DFT results

Li3WO3N (space group I-43m); DFT (r2SCAN); volume of the unit cell: 574.7 Å³; number of atoms in the cell: 64
monoclinic Pd₃NiGe₄ (space group Pm, #6); DFT-PBEsol; volume of the unit cell: 121.5 Å³; number of atoms in the cell: 8
Mg2Sc2Cu3Zn (space group P-4m2); HSE12s; volume of the unit cell (8 atoms): 136.3 Å³
orthorhombic Sr₂IrRuFe₂Pb₄ (space group C222, #21); DFT (r2SCAN) (remark: doubtful); volume of the unit cell (Z = 2): 481.6 Å³
Au2IBr (space group C2/m); r2SCAN+rVV10; volume of the unit cell: 481.4 Å³; number of formula units Z: 4
orthorhombic V₅Pb (space group Cmmm, #65); r2SCAN+rVV10; volume of the unit cell: 176.5 Å³; number of atoms in the cell: 12
Nb2SSe3 (space group P-6m2); GFN1-xTB (tight binding); volume of the unit cell: 206.2 Å³; number of atoms in the cell: 12; volume per atom: 17.18 Å³
orthorhombic Zn₃SSeTe (space group Imm2, #44); MACE-MPA-0 (machine-learned potential); volume of the unit cell: 293.3 Å³; number of formula units Z: 2